Computed values

With DFT (r2SCAN), we obtain for Mg2CuSn (P21/m) a colour CIELAB (L*) of 84, a colour CIELAB (a*) of 1, a colour CIELAB (b*) of -1 and a colour CIELAB (C*) of 1. Calculations on Ga2AlB2P5 (R3m, no. 160) with PET-OMat-S (machine-learned potential) yield a lowest optical phonon at the zone centre (negative if imaginary) of 63.38 cm⁻¹. With hybrid DFT (HSE06), we obtain for TlBaVO4 (Pnma, no. 62) an electronic permittivity of 3.91, a refractive index of 1.98, a birefringence of 0.060, a reflectance below the gap of 0.108 and an electronic polarisability of 14.4 Å³ per formula unit. Calculations on CsCe2CuSeS3 (Cmcm, no. 63) with r²SCAN+rVV10 yield a band centre from the valence band top (filled shells, Cu 3d) of -2.47 eV, an electrons per atom (filled shells, Se 4p) of 4.7, a band centre from the valence band top (filled shells, Se 4p) of -2.97 eV, an electrons per atom (filled shells, S 3p) of 4.8 and a band centre from the valence band top (filled shells, S 3p) of -3.52 eV. Calculations on the MnIr5(10-1) surface (P2/m, no. 10) (outermost layer Mn, subsurface Ir and, on the other side, outermost layer Ir, subsurface Ir, Ir, Ir and Ir) with DFT (r2SCAN) yield a mean surface energy of 2.60 J/m² and a mean tensile surface stress averaged over directions of 2.8 N/m. With DFT (r2SCAN), we obtain for ordered In0.5Ga0.5S (I4/mcm, no. 140) an electron density of states mass of 0.33 m_e, an effective density of conduction states at 300 K of 4.7e+18 per cm³, a distance to the next conduction band of 2.90 eV, a hole mass of 0.53 m_e, a hole density of states mass of 1.1 m_e and an effective density of valence states at 300 K of 2.8e+19 per cm³. Calculations on W6NiGa (Pm-3, no. 200) ((110) plane strained biaxially by +2.4%) with DFT-PBEsol yield a density of states within about 0.2 eV of the Fermi level of 0.592 states/eV per atom, an energy relative to the unstrained cell of 24.23 meV/atom and a mean in-plane stress, positive in tension of 10.61 GPa. Calculations on Y8SiP3Se4 (R-3m) with DFT (r2SCAN) (remark: metallic, and in good metals electrons carry most of the heat) yield a bulk over shear modulus of 1.49, a longitudinal sound speed of 5.58 km/s, a transverse sound speed of 3.32 km/s, a mean sound speed of 3.68 km/s, a Debye temperature of 381 K and a minimum lattice thermal conductivity of 0.82 W/(m K). Calculations on PtTeClF (P-1, no. 2) with rVV10 (remark: doubtful) yield a hole mass (harmonic mean over directions) of 1.770 m_e. With DFT (r2SCAN), we obtain for Laves phase U2Fe3Ge (P63/mmc) a states at the Fermi level of 1.07 per eV per atom. Calculations on Ni9Al2Si (P4/mmm) with DFT (r2SCAN) yield a magnetisation of 0.19 T and a spin polarisation at Fermi level of -67 %. Calculations on Au2Ni4In2BC (I4/mmm, no. 139) with HISS yield a calculated band gap of 0.0 eV. Calculations on Nb3Co3N (Fd-3m, no. 227) with DFT (r2SCAN) yield an electrons per atom (filled shells, Nb 4d) of 4.1, a band centre from the Fermi level (filled shells, Nb 4d) of -2.72 eV, an electrons per atom (filled shells, Co 3d) of 7.7, a band centre from the Fermi level (filled shells, Co 3d) of -2.71 eV, an electrons per atom (filled shells, N 2p) of 4.0 and a band centre from the Fermi level (filled shells, N 2p) of -6.12 eV. With DFT (r2SCAN), we obtain for kullerudite (NiSe2) a gap slope with pressure of -33.1 meV/GPa, a calculated gap slope with log volume of 2.56 eV, a calculated least direct gap slope with log volume of 1.42 eV, a log moment slope with log volume of 0.85 and a hydrostatic bulk modulus of 77.5 GPa. With DFT (r2SCAN), we obtain for the Hf–F complex (Hf_Al–F_O) in corundum (Al2O3) (remark: some electrons of F_O–Hf_Al(-3) may be the host's own) a transition level above valence band (-2/-3) of 7.04 eV. With DFT (r2SCAN), we obtain for Sc2Zr3Ru2 (C2/m, no. 12) a unscreened plasma energy of free electrons of 2.68 eV, a least unscreened plasma energy over polarisations of 1.95 eV, a lowest plasmon of 15.86 eV, a sunlight absorbed by an opaque piece of 43 %, a daylight through a 10 nm film of 24 % and a width of hyperbolic range of 0.00 eV. With hybrid DFT (HSE06), we obtain for CaCd (Fd-3m) (remark: doubtful: it includes the strain energy of another functional's geometry) a formation energy of -0.2 eV per atom. With r²SCAN+U, we obtain for Ga2VO4 (Imma) a mean phonon frequency (Ga) of 234 cm-1, a mean phonon frequency (V) of 293 cm-1 and a mean phonon frequency (O) of 470 cm-1. With r²SCAN+U, we obtain for Ra2PuO2(PO4)2 (C2/m, no. 12) an electrons per atom (filled shells, O 2p) of 4.9 and a band centre from the valence band top (filled shells, O 2p) of -2.45 eV. With DFT (r2SCAN), we obtain for CaCuMg30O32 (P4/mmm, no. 123) (300 K) a lattice thermal conductivity within one 100 nm grain (a) of 10 W/(m K), a lattice thermal conductivity within one 100 nm grain (b) of 10 W/(m K) and a lattice thermal conductivity within one 100 nm grain (c) of 12 W/(m K). Calculations on ordered Pd4Te0.5S0.5 (P-4, no. 81) ((001) plane strained biaxially by -2.4%) with rMS-RPBEl yield a density of states within about 0.2 eV of the Fermi level of 0.461 states/eV per atom. Calculations on Fm-3m Ag(111) on I-42m Zr3GeO8(101) with r²SCAN+rVV10 (remark: this method failed a lab check: work of separation) yield a work of separation of 0.940 J/m². With r²SCAN+rVV10, we obtain for the (001) surface of Sb4Se3S3 (Pmc21) (ending in S over Sb, from the bulk band edges) a surface electron affinity of 4.5 eV. Calculations on K2MnSe3 (C2/c, no. 15) with hybrid DFT (HSE06) yield a calculated gap of one spin of 2.48 eV.